DFT results

Crystal	Space group	Theory	Result
chalcopyrite ZnSnN₂	-	MS-B86bl	cell volume V 220.8 Å³; number of atoms in the cell 16
tetragonal V₄MoAl	#123	DFT-PBEsol	unit cell volume 81.80 Å³; number of atoms in the cell 6
tetragonal MgSc₂HfO	#123	DFT (r2SCAN)	volume of the conventional unit cell 88.71 Å³; number of atoms in the cell 5; volume per atom 17.74 Å³
rhombohedral Ba₂Mg₁₂Ru₃Sn₂	#166	DFT (r2SCAN)	conventional cell volume (hexagonal axes, 57 atoms) 1280 Å³
cubic MgScIrSn	#216	MS0	volume of the conventional unit cell 280.7 Å³; number of formula units Z 4
trigonal Cu₃Co₂Ni	#164	EAM (force field)	volume of the conventional unit cell 70.92 Å³; number of atoms in the cell 6; volume per atom 11.82 Å³
tetragonal SrAuGe₃	#107	DFT (r2SCAN)	unit cell volume 216.6 Å³; number of formula units Z 2
trigonal Tl₈TeS₃Se₄	#156	DFT (LDA)	unit cell volume 476.7 Å³; number of atoms in the cell 16; volume per atom 29.80 Å³
tetragonal AgAuF₄	#140	hybrid DFT (HSE06)	conventional cell volume 379.7 Å³; number of formula units Z 4
rhombohedral Cs₂WO₄	#160	hybrid DFT (HSE06)	conventional cell volume (hexagonal axes) 664.6 Å³; number of formula units Z 3
orthorhombic In₃RhGa₂	#71	MS-PBEl	cell volume V (12 atoms) 240.2 Å³
tetragonal ordered Zn₀.₅Cd₀.₅Te	#122	bond-order (force field)	volume of the unit cell (16 atoms) 488.4 Å³; volume per atom 30.52 Å³